Simulation summary

Q: What does r2SCAN+D3(BJ) give for CaCdC<sub>2</sub>O<sub>6</sub> (R-3)?
A: The conventional cell volume (hexagonal axes, Z = 3) is 352.4 Å³.

Q: What does SevenNet-0 (machine-learned potential) give for La<sub>2</sub>NbCrGe<sub>6</sub> (P-3m1)?
A: The conventional cell volume (Z = 1) is 201.5 Å³.

Task: estimate the r2SCAN0 result for copper zinc tin selenide (Pmn2<sub>1</sub>).
Answer: conventional cell volume (Z = 2) 369.0 Å³ and volume per atom 23.06 Å³

Task: estimate the PBE0 result for orthorhombic PtSi (Pnma).
Answer: conventional cell volume 119.4 Å³ and number of atoms in the cell 8